Calculated properties

Compound, Space group, Method, Average volume per atom [Å³ per atom]
Ca2PtNiGe2, P-4m2, AM05, 19.7